* Ta3B2(100) [P4/mbm]/tungsten carbide (10-10) [P-6m2] junction: r2SCAN+rVV10 work of separation W_sep 5.32 J/m2, shortest interatomic distance across the interface 1.51 Å, work function difference (Ta3B2 minus WC) -0.84 eV
* Imma Zn2SnO4(101) [spinel (111)] on I-42d MgSiAs2(100): r2SCAN+rVV10 work of separation W_sep 2.23 J/m2, shortest interatomic distance across the interface 1.70 Å, interface dipole -1.92 eV
* tantalum carbide (100) [Fm-3m]/indium(110) [I4/mmm] junction: r2SCAN+rVV10 work of separation W_sep 1.11 J/m2, shortest interatomic distance across the interface 2.66 Å, work function difference (TaC minus In) -0.42 eV
* aluminum(111) [Fm-3m]/LaZn(110) [Pm-3m] junction: r2SCAN+rVV10 work of separation W_sep 1.97 J/m2, shortest interatomic distance across the interface 2.57 Å, work function difference (Al minus LaZn) 1.01 eV